Computed values

Q: What does LDA give for K$_2$Li$_2$TeS (Imma)?
A: The cell volume is 575.1 Å³, the number of formula units Z is 4 and the volume per atom is 23.96 Å³.

Task: estimate the PBEsol result for In$_2$GaAs$_2$Sb (Imm2).
Answer: cell volume (12 atoms) 347.4 Å³ and volume per atom 28.95 Å³

Q: What does optB86b-vdW give for CdHg$_2$ZnTe$_4$ (Pmm2)?
A: The cell volume V (8 atoms) is 269.8 Å³.

Q: What does r2SCAN give for Ag3In4 (P6/mmm)?
A: The unit cell volume is 152.1 Å³, the number of formula units Z is 1 and the volume per atom is 21.73 Å³.